{"compound": "defect pyrochlore TlTaO3", "method": "r2SCAN meta-GGA", "share of Tl s in the valence edge [%]": 33}